First-principles data

Q: What does rev-vdW-DF2 give for KAsSe2 (Cc)?
A: The cell volume V is 977.3 Å³ and the number of formula units Z is 8.

Task: estimate the PBE result for Li2SnO3 (C2/m).
Answer: cell volume V (Z = 4) 247.9 Å³

Task: estimate the PET-MAD-S 1.6 (machine-learned potential) result for Pb4SnS5 (R-3m).
Answer: cell volume V (hexagonal axes, 30 atoms) 791.6 Å³ and volume per atom 26.39 Å³

Q: What does r2SCAN give for Ti3Nb2WAl2 (R3m)?
A: The cell volume V (hexagonal axes) is 397.7 Å³, the number of atoms in the cell is 24 and the volume per atom is 16.57 Å³.

Task: estimate the r2SCAN result for Hf4PtZn (Cmmm).
Answer: cell volume V (Z = 2) 233.1 Å³

Q: What does SevenNet-0 (machine-learned potential) give for Ti6AlGaN2 (Amm2)?
A: The cell volume V is 281.5 Å³, the number of atoms in the cell is 20 and the volume per atom is 14.07 Å³.

Q: What does RPBE give for LaPd2As2 (I4/mmm)?
A: The cell volume V is 204.1 Å³, the number of atoms in the cell is 10 and the volume per atom is 20.41 Å³.

Task: estimate the PET-OMAD-S (machine-learned potential) result for Sn2GeSi (P3m1).
Answer: cell volume V 110.6 Å³ and number of atoms in the cell 4

Task: estimate the r2SCAN result for DyCu2Ge2 (I4/mmm).
Answer: cell volume V (10 atoms) 165.7 Å³

Task: estimate the r2SCAN result for BaSrSi3O8 (P21/c).
Answer: cell volume V 779.5 Å³ and number of atoms in the cell 52

Q: What does r2SCAN give for Ti2MoSn (Cmcm)?
A: The cell volume V (Z = 4) is 274.2 Å³.

Task: estimate the PBEsol result for Sn2SeS3 (C2).
Answer: cell volume V (12 atoms) 339.7 Å³

Task: estimate the r2SCAN result for Er2Mg2Ru (I4/mmm).
Answer: cell volume V 231.4 Å³, number of atoms in the cell 10 and volume per atom 23.14 Å³

Task: estimate the r2SCAN result for Zr5Sb3P (P63/mcm).
Answer: cell volume V 378.0 Å³, number of atoms in the cell 18 and volume per atom 21.00 Å³

Task: estimate the r2SCAN+rVV10 result for Li3TlGa2O6 (Cmc21).
Answer: cell volume V (48 atoms) 537.1 Å³

Q: What does r2SCAN0 give for Sr4Ca11VO16 (I4/mmm)?
A: The cell volume V is 915.2 Å³ and the number of formula units Z is 2.

Q: What does PBEsol give for Pb7SSe5Te (R3m)?
A: The cell volume V (hexagonal axes) is 1204 Å³ and the number of formula units Z is 3.

Q: What does r2SCAN give for PbGeC2 (P3m1)?
A: The cell volume V (4 atoms) is 60.09 Å³.

Q: What does BEEF-vdW give for ScInSe2 (Cm)?
A: The cell volume V is 214.0 Å³ and the number of atoms in the cell is 8.

Task: estimate the r2SCAN result for CrMn4Ga (C2/m).
Answer: cell volume V 174.8 Å³ and number of formula units Z 2

Q: What does SevenNet-0 (machine-learned potential) give for Pt2Ni2SiGe3 (Pm)?
A: The cell volume V is 119.2 Å³ and the number of formula units Z is 1.

Task: estimate the r2SCAN result for Cs3VTe4 (I-43m).
Answer: cell volume V (Z = 2) 765.9 Å³

Task: estimate the r2SCAN+SOC result for Ti4InC2P (P-6m2).
Answer: cell volume V 110.7 Å³ and number of atoms in the cell 8

Q: What does HSE06 give for W5Ag (Cmmm)?
A: The cell volume V (12 atoms) is 193.3 Å³ and the volume per atom is 16.11 Å³.

Q: What does PET-OMat-S+D3(BJ) (machine-learned potential) give for SnZr3SSe7 (P3m1)?
A: The cell volume V (12 atoms) is 293.4 Å³ and the volume per atom is 24.45 Å³.

Task: estimate the r2SCAN+rVV10 result for Al2HfSe5 (P21/m).
Answer: cell volume V (16 atoms) 383.5 Å³ and volume per atom 23.97 Å³

Task: estimate the PET-OMAD-S (machine-learned potential) result for orthorhombic perovskite SrMoO3 (Imma).
Answer: cell volume V (20 atoms) 247.1 Å³

Task: estimate the revTPSS result for ScPd2Zn2 (P-3m1).
Answer: cell volume V (5 atoms) 84.55 Å³ and volume per atom 16.91 Å³

Q: What does r2SCAN+rVV10 give for C26H36MnN2O14 (P-1)?
A: The cell volume V is 689.7 Å³ and the number of atoms in the cell is 79.

Task: estimate the r2SCAN result for PrZn11 (I41/amd).
Answer: cell volume V 746.9 Å³, number of formula units Z 4 and volume per atom 15.56 Å³

Task: estimate the r2SCAN+rVV10 result for ErZnAsO (P4/nmm).
Answer: cell volume V (Z = 2) 132.2 Å³

Task: estimate the r2SCAN+rVV10 result for RbKPb2Cl6 (Amm2).
Answer: cell volume V 661.6 Å³ and number of atoms in the cell 20